At the r2SCAN level, LaIrSn (Pnma) shows a net moment of 0.00 μB per formula unit. At the r2SCAN level, Cl1 Ga1 Se1 (P3m1, No. 156) shows a magnetic moment per formula unit of 0.00 μB. According to r2SCAN, Al3 Ir1 Sc3 Si2 (P$\bar{6}$2m, No. 189) has a net magnetic moment of 0.00 μB/formula unit. According to HSE06, rhombohedral barium titanate (R3m, No. 160) has a net moment per formula unit of 0.00 μB. At the r2SCAN+rVV10 level, Mg1 Na2 S4 Sn1 (P2/m, No. 10) shows a total spin moment of 0.00 μB/formula unit. According to r2SCAN, Ba2In7 (P-3m1) has a magnetic moment of 0.00 μB/formula unit. According to r2SCAN, Ag1 K1 O14 Si4 Ta2 (Pc, No. 7) has a net magnetic moment of 0.00 μB/formula unit. At the r2SCAN level, Au1 Ca1 Co1 Pt4 Sn1 (P4/mmm, No. 123) (remark: the magnetic order is undecided) shows a net magnetic moment per formula unit of 2.62 μB. According to r2SCAN+D3(BJ), Te4 Ti1 V1 (P2/m, No. 10) has a magnetic moment of 1.56 μB/formula unit. At the r2SCAN level, Ta6Fe5Co (Immm) shows a total spin moment per formula unit of 6.72 μB. At the r2SCAN+rVV10 level, As2 F12 Mn1 (P$\bar{1}$, No. 2) (remark: other calculations of this phase find no net moment) shows a magnetic moment of 5.00 μB per formula unit. At the rVV10 level, S1 Te1 V1 (R$\bar{3}$m, No. 166) (remark: doubtful; other calculations of this phase find no net moment) shows a total spin moment of 1.14 μB/formula unit. According to HSE06, Tl2Te3O7 (P-1) has a magnetic moment per formula unit of 0.00 μB. According to PBEsol, Li2 Na3 O4 Ru1 (C2, No. 5) (remark: another spin order may be lower) has a magnetic moment of 3.0 μB per formula unit. At the WC level, VSnS4 (P3m1) (remark: another spin order may be lower) shows a total magnetic moment per formula unit of 1.0 μB. At the r2SCAN+U level, MnSb2O4 (P42/mbc) shows a net magnetic moment of 0.00 μB/formula unit.